[DFT (r2SCAN)] SrPd₂Ga₅ (Immm, #71): shear modulus = 37 GPa, Young's modulus = 97 GPa
[DFT (LDA)] ScZnGa₂ (P4/mmm, #123): shear modulus = 70 GPa, Young's modulus = 171 GPa
[DFT (r2SCAN)] LiAlGeTe₄ (I4̄, #82): shear modulus = 11 GPa, Young's modulus = 28 GPa
[DFT (r2SCAN)] lanthanum fluorocarbonate (La(CO₃)F) (P6̄2m, #189): shear modulus = 44.2 GPa, Young's modulus = 117 GPa, Poisson ratio = 0.33, density = 4.84 g/cm³, hydrostatic bulk modulus = 112 GPa, universal anisotropy index = 0.85 [lab value: La(CO3)F (bastnäsite, P-62c): bulk modulus = 105 GPa (single crystal, 298 K, third-order Birch-Murnaghan fit, diamond anvil cell XRD)]
[DFT (r2SCAN)] La₄Bi₂O₉ (P1, #1): shear modulus = 24.0 GPa, Young's modulus = 63.2 GPa, Poisson ratio = 0.32, density = 6.22 g/cm³, hydrostatic bulk modulus = 54.9 GPa, universal anisotropy index = 1.3
[DFT (r2SCAN)] W₂Mo (P3̄m1, #164): shear modulus = 149 GPa, Young's modulus = 384 GPa, Poisson ratio = 0.29, density = 16.2 g/cm³, hydrostatic bulk modulus = 304 GPa, universal anisotropy index = 0.08
[r2SCAN+U] CaFe3F9 (P21/m): shear modulus = 30.1 GPa, Young's modulus = 79.0 GPa, Poisson ratio = 0.31, density = 3.78 g/cm³, hydrostatic bulk modulus = 70.2 GPa, universal anisotropy index = 1.3
[DFT (r2SCAN)] KAl₉O₁₄ (P2₁/c, #14): shear modulus = 88.5 GPa, Young's modulus = 225 GPa, Poisson ratio = 0.27, density = 3.24 g/cm³, hydrostatic bulk modulus = 163 GPa, universal anisotropy index = 0.19
[r2SCAN+U] Ni₃VO₄(AsO₄) (C2/m, #12): shear modulus = 73.3 GPa, Young's modulus = 189 GPa, Poisson ratio = 0.29, density = 5.18 g/cm³, hydrostatic bulk modulus = 147 GPa, universal anisotropy index = 0.03
[DFT (r2SCAN)] Zr₃Ag₂B₄ (R3̄m, #166): shear modulus = 77.9 GPa, Young's modulus = 199 GPa
[DFT (r2SCAN)] Ca₂W₂N₅ (C2/m, #12): shear modulus = 53.2 GPa, Young's modulus = 141 GPa, Poisson ratio = 0.32, density = 6.58 g/cm³, hydrostatic bulk modulus = 128 GPa, universal anisotropy index = 0.62
[DFT (r2SCAN)] RuIr (P4/nmm, #129): shear modulus = 237 GPa, Young's modulus = 582 GPa
[DFT (r2SCAN)] Cu₂BeSiS₄ (I4̄2m, #121): shear modulus = 45 GPa, Young's modulus = 117 GPa
[DFT (r2SCAN)] Rh5Pt7 (C2/m): shear modulus = 100 GPa, Young's modulus = 264 GPa, Poisson ratio = 0.32, density = 17.7 g/cm³, hydrostatic bulk modulus = 242 GPa, universal anisotropy index = 0.36
[DFT (r2SCAN)] Sn₄Sb (P3̄m1, #164): shear modulus = 23 GPa, Young's modulus = 56 GPa
[DFT (r2SCAN)] LiCu₄Mg₅(SO₄)₅F₅ (P1̄, #2): shear modulus = 32 GPa, Young's modulus = 81 GPa